Calculations on Si7C (P-43m) with DFT (PBEsol) yield a volume of the unit cell of 139.4 Å³ and a number of formula units Z of 1.